Computed values

- OsPt7BeSi3 (R3m): r²SCAN unit cell volume (hexagonal axes) 535.0 Å³, number of formula units Z 3
- HfNi3B2 (P6222): r²SCAN unit cell volume 182.9 Å³, number of formula units Z 3
- trigonal PtSeTe (P3m1, no. 156): optB88-vdW unit cell volume (Z = 1) 72.28 Å³
- Hf2Pt2AlSb (I-42d): r2SCAN+D3(BJ) unit cell volume (24 atoms) 486.0 Å³
- Sc6Ru5 (Immm): r²SCAN unit cell volume 389.2 Å³, number of atoms in the cell 22, volume per atom 17.69 Å³
- orthorhombic CaB4O7 (calcium tetraborate) (Cmcm, no. 63): r²SCAN unit cell volume 398.2 Å³, number of atoms in the cell 48
- FePd2Pt9 (P4/mmm): r²SCAN unit cell volume (12 atoms) 180.0 Å³
- Mg3BeN2O (P4/mmm): HSE06 unit cell volume (Z = 1) 71.32 Å³
- SrB2S4 (Cccm): PBEsol+D3 unit cell volume (Z = 4) 516.2 Å³
- ZrCl4 (P2/c): PBE+D3(BJ) (remark: doubtful) unit cell volume 272.4 Å³, number of atoms in the cell 10
- Ga3AlP3Sb (Amm2): vdW-DF2 unit cell volume 399.7 Å³, number of atoms in the cell 16
- cubic Ag3Li (Fm-3m, no. 225): PBE unit cell volume (Z = 4) 273.1 Å³